Simulation summary

According to DFT (PBEsol), LiMgPdCd (F-43m, cubic) has a wavenumber of the lowest-lying optical phonon at the Brillouin zone centre (negative if imaginary) of 137.2 cm-1, a coefficient of linear expansion at 300 K averaged over the three principal axes of 17.48 ×10⁻⁶ K⁻¹, a Grüneisen coefficient at a temperature of 300 K of 1.697, a heat capacity at 300 K under constant pressure of 95.40 J/(mol K) and an entropy (298.15 K) of 133.36 J/(mol K). According to PET-OMAD-S (machine-learned potential), β-cristobalite SiO2 (I-42d, tetragonal) has an entropy (298.15 K) of 43.38 J/(mol K). Experiment gives SiO2 (quartz, P3121) a standard entropy of 42.1 J/(mol K) (298 K). According to PET-MAD, harmonic, at constant volume, on a structure that the potential relaxed and DFT didn't, CsKAu2S4 (P4/mnc, tetragonal) (element: K) has a harmonic heat capacity at 298 K by a learned potential of 185.6 J/(mol K). According to self-consistent phonons (a learned potential corrected by PBEsol, on DFT's structure as the potential relaxed it when warm), PbLaO2Cl (Cmcm, orthorhombic) (temperature: 300) has a S_vib(300 K) from SCPH with a PBEsol-corrected MLIP of 162.5 J/(mol K) and a SCPH phonon stabilisation temperature with an interatomic potential corrected to PBEsol of 0.0 K. At the PET-OMAD-S (machine-learned potential) level, ZrTiN2 (P4/mmm, tetragonal) shows a coefficient of linear expansion at 300 K averaged over the three principal axes of 8.167 ×10⁻⁶ K⁻¹, a Grüneisen coefficient at a temperature of 300 K of 2.099, a heat capacity at 300 K under constant pressure of 78.00 J/(mol K) and an entropy (298.15 K) of 71.28 J/(mol K). According to r2SCAN, harmonic, YNiSi2 (Cmcm, orthorhombic) has a high-to-low edge ratio of the lowest-lying vibrational band gap at the r2SCAN level (1 if no gap opens) of 1.1, a DFT-r2SCAN zero point energy of 44.1 meV/atom and a DFT (r2SCAN) vibrational entropy at T = 298 K of 102.0 J/(mol K). According to DFT (PBEsol), InGa2AlP4 (P-42m, tetragonal) has a wavenumber of the lowest-lying optical phonon at the Brillouin zone centre (negative if imaginary) of 77.16 cm-1, a coefficient of linear expansion at 300 K averaged over the three principal axes of 4.010 ×10⁻⁶ K⁻¹, a Grüneisen coefficient at a temperature of 300 K of 0.568, a heat capacity at 300 K under constant pressure of 174.48 J/(mol K) and an entropy (298.15 K) of 214.16 J/(mol K). At the DFT (PBEsol) level, LuIn3 (Pm-3m, cubic) shows a wavenumber of the lowest-lying optical phonon at the Brillouin zone centre (negative if imaginary) of 90.11 cm-1, a coefficient of linear expansion at 300 K averaged over the three principal axes of 18.28 ×10⁻⁶ K⁻¹, a Grüneisen coefficient at a temperature of 300 K of 1.959, a heat capacity at 300 K under constant pressure of 102.28 J/(mol K) and an entropy (298.15 K) of 185.12 J/(mol K).